Simulation summary

According to PET-MAD-S 1.6 (machine-learned potential), Zn4HgTe4S (I-4, tetragonal) has a unit cell volume (20 atoms) of 552.1 Å³.

According to WC, CuAu-ordered GaAlN2 has a unit cell volume of 43.85 Å³, a number of atoms in the cell of 4 and a volume per atom of 10.96 Å³.

According to r²SCAN, Au5Mn2 (C2/m, monoclinic) has a unit cell volume of 235.9 Å³ and a number of formula units Z of 2.

At the r²SCAN level, potassium nitrite (C2, monoclinic) shows a unit cell volume of 144.9 Å³ and a number of formula units Z of 2.